compound	symmetry	case	theory	remark	result
GaN	-	interstitial fluorine atom	DFT-HSE06	F_i can rearrange into a lower defect	(−/+) defect level above the top of the valence band 0.73 eV; (−/+) defect level below the bottom of the conduction band 2.47 eV
β-Ga2O3	C2/m	carbon-on-oxygen substitution paired with a sulfur-on-oxygen substitution	DFT-r2SCAN	at or just beyond a band edge in HSE06	(2−/0) defect level above the top of the valence band 3.53 eV
KMgP3O9	P-6c2	Ba on K's site	DFT-HSE06	-	(−/+) defect level above the top of the valence band 5.52 eV; (−/+) defect level below the bottom of the conduction band 1.50 eV
luzonite Ga3AlAs4	P-43m	As vacancy	DFT-HSE06	further charges may be stable	(+/3+) defect level above the top of the valence band 0.21 eV; (+/3+) defect level below the bottom of the conduction band 1.45 eV; (−/+) defect level above the top of the valence band 0.90 eV; (−/+) defect level below the bottom of the conduction band 0.76 eV; (3−/−) defect level above the top of the valence band 1.51 eV; (3−/−) defect level below the bottom of the conduction band 0.15 eV